First-principles data

DFT-PBE gives NaHI2 [R-3m] a volume of the unit cell (hexagonal axes) of 449.4 Å³, a number of formula units Z of 3 and a volume per atom of 37.45 Å³.

DFT-PBEsol predicts that Ca2AuGa [Fm-3m] has a conventional cell volume of 370.3 Å³ and a number of formula units Z of 4.